Q: What does r2SCAN give for PdGa5 (space group P21/m)?
A: The wavelength (dip in reflectance) is 650 nm and the reflectance (dip in reflectance) is 62 %.

Task: estimate the r2SCAN+rVV10 result for AgSnTe3 (silver tin telluride) (space group C2/m).
Answer: wavelength (dip in reflectance) 420 nm and reflectance (dip in reflectance) 38 %

Q: What does r2SCAN give for CaNi6As4 (calcium nickel arsenide) (space group P-6m2)?
A: The wavelength (dip in reflectance) is 410 nm and the reflectance (dip in reflectance) is 38 %.

Q: What does r2SCAN give for the Mg-Ga-Sn compound Mg6Ga5Sn (space group Immm)?
A: The wavelength (dip in reflectance) is 720 nm and the reflectance (dip in reflectance) is 66 %.

Q: What does r2SCAN give for the K-Au-In compound KAuIn3 (space group I4mm)?
A: The wavelength (dip in reflectance) is 480 nm and the reflectance (dip in reflectance) is 51 %.

Q: What does r2SCAN give for the Mg-Zr-In compound MgZr5In3 (space group P6_3/mcm)?
A: The wavelength (dip in reflectance) is 520 nm and the reflectance (dip in reflectance) is 49 %.

Q: What does r2SCAN give for the La-Ni-Pd-Sn compound La2NiPd3Sn4 (space group P-4m2)?
A: The wavelength (dip in reflectance) is 460 nm and the reflectance (dip in reflectance) is 36 %.

Q: What does r2SCAN give for the La-Zn-Ga-Al compound LaZnGaAl2 (space group I-4m2)?
A: The wavelength (dip in reflectance) is 510 nm and the reflectance (dip in reflectance) is 58 %.

Task: estimate the r2SCAN result for the Zr-Ru-Rh compound Zr6RuRh5 (space group Cmmm).
Answer: wavelength (dip in reflectance) 490 nm and reflectance (dip in reflectance) 37 %

Q: What does r2SCAN give for MgCoSi (magnesium cobalt silicide) (space group P4/nmm)?
A: The wavelength (dip in reflectance) is 440 nm and the reflectance (dip in reflectance) is 38 %.

Task: estimate the r2SCAN result for the Mg-Zn-Al compound Mg2Zn2Al (space group P4/mbm).
Answer: wavelength (dip in reflectance) 600 nm and reflectance (dip in reflectance) 65 %

Task: estimate the r2SCAN result for the La-Zn-Ga compound LaZn2Ga2 (space group P4/nmm).
Answer: wavelength (dip in reflectance) 470 nm and reflectance (dip in reflectance) 54 %

Q: What does r2SCAN give for Sc4PTe2Se (space group P2/m)?
A: The wavelength (dip in reflectance) is 470 nm and the reflectance (dip in reflectance) is 26 %.

Q: What does r2SCAN give for the Ta-Pd-Zn compound TaPd3Zn2 (space group P4/mmm)?
A: The wavelength (dip in reflectance) is 450 nm and the reflectance (dip in reflectance) is 48 %.

Task: estimate the r2SCAN result for the Ba-Pd-Ga compound BaPdGa3 (space group Cmcm).
Answer: wavelength (dip in reflectance) 440 nm and reflectance (dip in reflectance) 40 %

Q: What does r2SCAN give for the La-Ni-Ir compound LaNiIr (space group Imma)?
A: The wavelength (dip in reflectance) is 470 nm and the reflectance (dip in reflectance) is 49 %.

Q: What does r2SCAN give for Hf2IrCu (space group Fm-3m)?
A: The wavelength (dip in reflectance) is 420 nm and the reflectance (dip in reflectance) is 28 %.

Task: estimate the r2SCAN result for the Mn-Fe compound MnFe5 (space group Cmmm).
Answer: wavelength (dip in reflectance) 460 nm and reflectance (dip in reflectance) 46 %

Task: estimate the r2SCAN result for BaZn2Ge2 (space group I4/mmm).
Answer: wavelength (dip in reflectance) 420 nm and reflectance (dip in reflectance) 48 %

Q: What does r2SCAN give for Ti2TeS2 (space group P21/m)?
A: The wavelength (dip in reflectance) is 610 nm and the reflectance (dip in reflectance) is 34 %.

Task: estimate the r2SCAN+rVV10 result for K8CaSe6 (space group I-42m).
Answer: wavelength (dip in reflectance) 540 nm and reflectance (dip in reflectance) 8 %

Task: estimate the r2SCAN+rVV10 result for AuRb3Po (space group P6_3/m).
Answer: wavelength (dip in reflectance) 610 nm and reflectance (dip in reflectance) 10 %

Q: What does r2SCAN give for YHfN2 (yttrium hafnium nitride) (space group R-3m)?
A: The wavelength (dip in reflectance) is 460 nm and the reflectance (dip in reflectance) is 1 %.

Q: What does r2SCAN give for ZrCrAs2 (space group P-3m1)?
A: The wavelength (dip in reflectance) is 570 nm and the reflectance (dip in reflectance) is 39 %.